First-principles data

DFT (PBEsol) run on Rh1 Si2 Y2, (100)-oriented film, thickness ≈ 13 Å, indices referred to the ordered cell, Lu substituted for the outermost Y finished: mean nearest-neighbour distance = 2.640 angstrom, vertical distance between the top and bottom atoms = 11.82 angstrom, nearest-neighbor distance between a substituted site and the rest of the film = 2.867 angstrom